Calculated properties

A15 V3Au (Pm-3n, cubic) | DFT-r2SCAN | average DOS within approximately ±0.4 eV of the Fermi level: 1.355 states/eV per atom
At2 V1 (P-3m1, trigonal) | r2SCAN with spin–orbit coupling | V orbital magnetic moment (spin quantization axis along [0.50 1 −0.72]): 0.101 μ_B | vanadium orbital moment m_orb for S ∥ a: 0.099 μ_B
CeU2O7 (C2/m) | r2SCAN+U | hull distance: 62 meV/atom | crystallographic density Dx: 9.02 g/cm3
ThPtIn (P-62m) | DFT-r2SCAN | ⟨ε2^inter⟩ (800–2500 nm): 29
keatite SiO2, (001) facet, outermost layer half a layer of O, subsurface half a layer of O, O, 3 Si, O, 2 O, 2 O, O, 3 Si, O, 2 O, 2 O, O, 3 Si, O and 2 O | DFT-r2SCAN | surface energy: 2.4 J/m^2 [expt.: SiO2 (phase not stated): mean surface energy = 0.287 J/m²]
As4 Ba2 Fe2 O11 (I4/mcm, tetragonal) | r2SCAN+U and HSE06 | high-frequency relative permittivity: 3.65 | ionic contribution to the dielectric constant: 5.70 | refraction index: 1.91 | birefringence: 0.070 | R (below Eg): 0.098 | clamped-ion polarisability: 34.3 Å³ per formula unit
B1 Ga2 Pd6 (Fm-3m, cubic) | DFT-r2SCAN | number of electrons in occupied 2p states per B atom: 2.2 | band center ε_2p − EF of occupied B states: -5.98 eV
Fe1 Mn2 Si1 Zr2 (Cmcm, orthorhombic) | DFT-r2SCAN | compression modulus: 115 GPa
As2 Cu9 S12 Sb1 (I-42m, tetragonal), evaluated at temperature T = 300 K | DFT-r2SCAN | 50% thermal conductivity accumulation frequency: 42 cm^-1 | 90% thermal conductivity accumulation frequency: 71 cm^-1
Pd5ZnAs (P4/mmm) | DFT-r2SCAN | modulus of rigidity (G): 57.2 GPa | Young's modulus E: 154 GPa | Poisson's ratio σ: 0.34 | crystallographic density Dx: 10.4 g/cm3 | bulk modulus −V(∂P/∂V): 164 GPa | universal anisotropy factor AU: 0.36
Tl5FeBr8 (I-4) | r2SCAN+U+rVV10 | net magnetic moment μ: 0.0 Bohr magnetons per atom
Co1 Fe4 Pt1 Si2 (P-4m2, tetragonal) | DFT-r2SCAN | unscreened Drude plasma energy: 5.22 eV | lowest principal unscreened plasma frequency: 5.14 eV | lowest plasmon energy: 20.60 eV | plasmonic quality factor −ε1/ε2 at 633 nm: 0.21 | opaque-surface solar absorptance α_sol: 43 % | visible light transmission (VLT) through a 10 nm film: 24 %
Ni1 Si2 (Fm-3m, cubic), [110], [001] shear strain component = +4.5% | HISS | minimum optical phonon frequency ω_min at the Γ point (imaginary modes negative): 305.9 cm^-1
β-In0.25Ga1.75O3/β-Al0.75In0.5Ga0.75O3 on β-Al0.75In0.5Ga0.75O3(001) | a dielectric-dependent hybrid with spin–orbit coupling | conduction band discontinuity ΔEc (positive if higher in β-Al0.75In0.5Ga0.75O3): 0.264 eV | theoretical band gap of β-In0.25Ga1.75O3: 4.74 eV | theoretical band gap of β-Al0.75In0.5Ga0.75O3: 4.94 eV
Ag2 Ba3 Te4 (C2/m, monoclinic), free holes | HSE06 with spin–orbit coupling | maximum S²σ/τ at room temperature: 5.7 ×10¹⁰ W/(m K² s) | maximum S²σ/τ at 600 K: 16 ×10¹⁰ W/(m K² s) | maximum S²σ/τ at 900 K: 25 ×10¹⁰ W/(m K² s)
C4H6CaN6O8P2 (P2_1/c, monoclinic) | r2SCAN+rVV10 | heat capacity per unit mass at constant volume and 298 K: 0.865 kJ/(kg K)
Cr2 Li1 O8 Y1 (I-4m2, tetragonal) | r2SCAN shifted to the HSE06 gap | absorption threshold for vertical transitions at α = 1 μm⁻¹: 3.64 eV | theoretical E_onset − Eg: 0.18 eV | absorption threshold for vertical transitions at α = 10 μm⁻¹: 4.10 eV | α at 589 nm (direct transitions only): 0.00 per μm | theoretical maximum power conversion efficiency of a 0.5 μm thick solar cell from direct absorption: 0.7 %
KMnZrSe3 (Cmcm) | r2SCAN+rVV10 | m(Mn): 3.88 μ_B | m(Zr): -0.30 μ_B
Zn3Al24O40 (Cm) | DFT-r2SCAN | modulus of rigidity (G): 102 GPa | Young's modulus E: 263 GPa | Poisson's ratio σ: 0.28 | crystallographic density Dx: 3.92 g/cm3 | bulk modulus −V(∂P/∂V): 202 GPa | universal anisotropy factor AU: 0.92
Al1 Ba2 La1 S5 (Cmc2_1, orthorhombic) | r2SCAN+rVV10 | modulus of rigidity (G): 22.2 GPa | Young's modulus E: 57.1 GPa | Poisson's ratio σ: 0.29 | crystallographic density Dx: 4.07 g/cm3 | bulk modulus −V(∂P/∂V): 43.3 GPa | universal anisotropy factor AU: 0.93
Ir1 Li1 Pt2 (Cmmm, orthorhombic) | DFT-r2SCAN | mean atomic volume: 14 Å³ per atom
Au1 C1 Ir1 Sr2 (P4/mmm, tetragonal), Ca at the Sr position, 1 of 12 replaced | DFT-PBEsol | substitutional energy: -0.1 eV
Fr2 O5 Ti2 (C2/m, monoclinic) | r2SCAN+U | rms displacement of O along the a axis at 298 K: 0.102 Å | RMS atomic displacement (O, b axis, 298 K): 0.102 Å | rms vibrational amplitude of oxygen in the c direction at 298 K: 0.120 Å
Sc2CF2 (R-3m), at 600 K | r2SCAN+rVV10 | upper cut-off frequency enclosing 50% of the integrated spectral thermal conductivity κ(ω) for 100 nm grains: 137 cm^-1 | upper cut-off frequency enclosing 90% of the integrated spectral thermal conductivity κ(ω) for 100 nm grains: 295 cm^-1